Computed values

At the a fit to the RPA's screening (on r²SCAN's bands) level, Li2Tl2GeTe4 (space group Fmm2) shows a range-separation parameter of 1.14 Å⁻¹.